Computed values

KTiF$_{5}$ (space group Immm)
functional: PBEsol
mean atomic volume: 18 A^3/atom